According to evGW0@r2SCAN, AgNaF2 in P6_3/mmc has a computed smallest direct gap of 5.150 eV.
At the r2SCAN+rVV10 level, CsOsHBr6 in P-1 shows a nearest neighbours (H–Br) of 1.71 Å, a nearest neighbours (Os–Br) of 2.47 Å and a nearest neighbours (Cs–Br) of 3.70 Å.
At the r²SCAN level, LaNi5Zn7 in Imm2 shows an elastic constant (C11) of 215 GPa, an elastic constant (C12) of 83.0 GPa, an elastic constant (C13) of 76.1 GPa, an elastic constant (C22) of 239 GPa, an elastic constant (C23) of 56.8 GPa and an elastic constant (C33) of 229 GPa.
According to LDA, PtCoMnV in Pmmm has an orbital moment of the most magnetic element of 0.024 μB.
According to PBEsol, Rb2SCl4I2 in I4/mmm (remark: doubtful) has a mean electronic relative permittivity of 12.07 and a long-wavelength refractive index (mean over directions) of 3.475.
At the r2SCAN+rVV10 level, the (0001) facet of boron monoselenide in R-3m shows a surface ionization energy of 5.43 eV.
At the r²SCAN level, In4Ag3Ba in P4/mmm shows a unscreened plasma energy of free electrons of 5.72 eV, a least unscreened plasma energy over polarisations of 3.89 eV, a lowest plasmon of 9.75 eV, a plasmonic quality −ε1/ε2 at 633 nm of 1.5, a sunlight absorbed by an opaque piece of 27 % and a daylight through a 10 nm film of 34 %.
According to r2SCAN+U, alluaudite Na2Fe3P3O12 has an elastic constant (C11) of 187 GPa, an elastic constant (C12) of 62.8 GPa, an elastic constant (C13) of 86.0 GPa, an elastic constant (C22) of 197 GPa, an elastic constant (C23) of 82.5 GPa and an elastic constant (C33) of 218 GPa.
According to rev-vdW-DF2, SnTe2 in P63mc has a formation energy of -0.12 eV per atom.
According to PBEsol+DMFT, Ni2PdPt2Fe5 in P4/mmm has a largest lasting moment of a d shell in the paramagnet of 2.528 μB and a largest instantaneous moment of a d shell of 2.757 μB.
According to r2SCAN+rVV10, CdAuRb2O in P2_1/m has a plasma frequency of 2.95 eV, a rms Fermi velocity of 6.86 ×10⁵ m/s, a resistivity times mean free path of 44.2 ×10⁻¹⁶ Ω m², a lowest plasma frequency of 0.75 eV, a highest plasma frequency of 4.99 eV and a resistivity times mean free path along best axis of 17.0 ×10⁻¹⁶ Ω m².
At the HSE06 level, AlSc2YN4 in R-3m (-1.6% biaxial strain in the (10-10) plane) shows a lattice constant a of 3.193 Å, a lattice constant c of 30.50 Å, a density of 4.911 g/cm³, a mean distance to the nearest neighbour of 2.189 Å, a shortest distance from Al to its first shell of neighbours of 2.107 Å and a longest distance from Al to its first shell of neighbours of 2.196 Å.
At the r2SCAN with spin–orbit coupling level, electrons in the conduction band of TbRbS2 in R-3m shows a Seebeck coefficient at 600 K (doping 1e+18 per cm³) of -622 μV/K, a Seebeck coefficient at 600 K (doping 1e+19 per cm³) of -425 μV/K, a Seebeck coefficient at 600 K (doping 1e+20 per cm³) of -233 μV/K and a Seebeck coefficient at 600 K (doping 1e+21 per cm³) of -81 μV/K.
At the r2SCAN+rVV10 level, the (010) surface of CsCuS4 in P212121 (ending in S over CuS) shows an outer atoms move out from slab middle (S) of -0.12 Å.
At the r²SCAN level, Ca2ThH8 in Immm shows a hole mass (along a) of 0.34 m_e, a hole mass (along b) of 0.72 m_e and a hole mass (along c) of 1.7 m_e.
According to r²SCAN, AgPtCa6 in Amm2 has an electrons per atom (filled shells, Pt 5d) of 9.5, a band centre from the Fermi level (filled shells, Pt 5d) of -3.14 eV, an electrons per atom (filled shells, Ag 4d) of 9.9 and a band centre from the Fermi level (filled shells, Ag 4d) of -5.19 eV.
At the r²SCAN level, the (011) facet of γ-tellurium(IV) oxide in P2_12_12_1 shows a surface energy of 0.35 J/m².
At the r2SCAN with spin–orbit coupling level, holes in InS in Pnnm shows a Seebeck coefficient at 900 K (doping 1e+18 per cm³) of 661 μV/K, a Seebeck coefficient at 900 K (doping 1e+19 per cm³) of 463 μV/K, a Seebeck coefficient at 900 K (doping 1e+20 per cm³) of 271 μV/K and a Seebeck coefficient at 900 K (doping 1e+21 per cm³) of 119 μV/K.
At the r²SCAN level, non-crystalline Al0.45Mg0.29Hf0.14Si0.12O1.485 (remark: a learned potential made the glass) shows a static dielectric constant of 9.468.
At the HSE06 level, Co3Fe4P6O24 in P-1 shows an electronic permittivity of 3.48, a refractive index of 1.87, a birefringence of 0.060, a reflectance below the gap of 0.091 and an electronic polarisability of 44.3 Å³ per formula unit.
At the r2SCAN+rVV10 level, Bi3YLa2 in Immm shows a states at the Fermi level per eV per atom of its element (La 5d) of 0.11, a states at the Fermi level per eV per atom of its element (La 4f) of 0.027, a states at the Fermi level per eV per atom of its element (Y 4d) of 0.089, a states at the Fermi level per eV per atom of its element (Bi 6s) of 0.00 and a states at the Fermi level per eV per atom of its element (Bi 6p) of 0.074.
At the DSH level, AgCaBaNaBr6 in R3 shows a computed band gap of 6.23 eV.
At the r²SCAN level, AuAgLaSi2 in I-4m2 (remark: metallic, and in good metals electrons carry most of the heat) shows a bulk over shear modulus of 1.83, a longitudinal sound speed of 4.71 km/s, a transverse sound speed of 2.65 km/s, a mean sound speed of 2.95 km/s, a Debye temperature of 325 K and a minimum lattice thermal conductivity of 0.77 W/(m K).
According to r²SCAN, AuCoNa2H6 in P-3m1 has a mean Bader basin volume (Na) of 9.6 Å³, a mean Bader basin volume (Co) of 10.6 Å³, a mean Bader basin volume (Au) of 31.5 Å³ and a mean Bader basin volume (H) of 8.1 Å³.